InGaNSb (space group P3m1, trigonal) / DFT (LDA) / volume of the unit cell 157.6 Å³ / number of atoms in the cell 8
Sc₇MoN₈ (space group Cmmm, orthorhombic) / DFT-PBEsol / unit cell volume (Z = 2) 345.9 Å³
half-Heusler HfPdSn / DFT-PBEsol / cell volume 247.2 Å³ / number of formula units Z 4
Pd₂AuBi (space group Fm3̄m, cubic) / r2SCAN+rVV10 / unit-cell volume 287.7 Å³ / number of formula units Z 4 / volume per atom 17.98 Å³
monoclinic CaSi₂O₅ / revTPSS / conventional cell volume (32 atoms) 324.8 Å³
Pt₂Al₃ (space group P3̄m1, trigonal) / TPSS / unit cell volume (5 atoms) 80.52 Å³
Cu4Ga3AlTe8 (space group P-4) / r2SCAN+rVV10 / conventional cell volume 430.9 Å³ / number of atoms in the cell 16
ferroelectric LiTaO₃ / DFT (r2SCAN) / conventional cell volume (hexagonal axes) 315.4 Å³ / number of atoms in the cell 30
MgHgW₂O₈ (space group P2, monoclinic) / SevenNet-0 (machine-learned potential) / cell volume V 152.5 Å³ / number of atoms in the cell 12
TiMoVO₆ (space group P4₂nm, tetragonal) / DFT (r2SCAN) / volume of the unit cell (18 atoms) 186.1 Å³ / volume per atom 10.34 Å³
Sc₅AsSe₄ (space group Immm, orthorhombic) / DFT (r2SCAN) / unit cell volume 408.0 Å³ / number of formula units Z 2
In₂PSb (space group P3m1, trigonal) / WC / unit cell volume 118.8 Å³ / number of atoms in the cell 4 / volume per atom 29.69 Å³
PtPb₂I (space group R3̄m, rhombohedral) / DFT (r2SCAN) / unit cell volume (hexagonal axes, 12 atoms) 358.2 Å³ / volume per atom 29.85 Å³
paraelectric LiNbO₃ / DFT (r2SCAN) / conventional cell volume (hexagonal axes, Z = 6) 318.6 Å³
LiBTiO₄ (space group I4̄, tetragonal) / DFT-PBEsol / cell volume V (14 atoms) 151.1 Å³
CoO2 (space group Pnnm) / r2SCAN+U / unit cell volume (Z = 2) 50.10 Å³
HgCd₄S₂Se₃ (space group R3m, rhombohedral) / PET-OMat-S (machine-learned potential) / unit-cell volume (hexagonal axes) 856.1 Å³ / number of formula units Z 3
Mg₆AsPN₂ (space group R32, rhombohedral) / r2SCAN+rVV10 / volume of the unit cell (hexagonal axes, Z = 3) 436.8 Å³ / volume per atom 14.56 Å³
Sr2GeSiAs4 (space group C2/c) / DFT (r2SCAN) / unit-cell volume 1676 Å³ / number of formula units Z 8
Sc₂Hf₂O₇ (space group C2/m, monoclinic) / r2SCAN+D3(BJ)-ATM / unit cell volume (Z = 2) 316.4 Å³
SrCo₂Ge₂ (space group I4/mmm, tetragonal) / DFT (LDA) / unit cell volume 164.2 Å³ / number of formula units Z 2 / volume per atom 16.42 Å³
ScCu₄Be (space group R3m, rhombohedral) / DFT (r2SCAN) / unit cell volume (hexagonal axes) 224.5 Å³ / number of atoms in the cell 18
CsBrF₂ (space group C2/m, monoclinic) / DFT-PBEsol / unit-cell volume 246.3 Å³ / number of atoms in the cell 8 / volume per atom 30.79 Å³
MgY₂Pd₃ (space group P4/mmm, tetragonal) / OFR2 / conventional cell volume 115.2 Å³ / number of atoms in the cell 6 / volume per atom 19.19 Å³
rutile HfO2 (space group P42/mnm) / DFT-PBEsol / unit-cell volume (Z = 2) 74.02 Å³
Cu₄LiI₅ (space group R3̄m, rhombohedral) / BEEF-vdW / unit-cell volume (hexagonal axes) 761.7 Å³ / number of formula units Z 3 / volume per atom 25.39 Å³
Co₂Ru₅ (space group C2/m, monoclinic) / DFT (r2SCAN) / unit cell volume (Z = 20) 1796 Å³
CS2 (space group Cmce) / HSE06+D3 / volume of the conventional unit cell 354.1 Å³ / number of formula units Z 4 / volume per atom 29.50 Å³
K₂AgGaF₆ (space group Fm3̄m, cubic) / DFT-PBEsol / unit cell volume (Z = 4) 616.1 Å³
RbLiS (space group P6₃/mmc, hexagonal) / DFT (r2SCAN) / cell volume V (Z = 2) 151.1 Å³
HfGeO₄ (space group Cmmm, orthorhombic) / DFT-PBE / unit-cell volume 135.9 Å³ / number of formula units Z 2
NaCuMg3V3O12 (space group C2/c) / r2SCAN+U / cell volume V (80 atoms) 955.2 Å³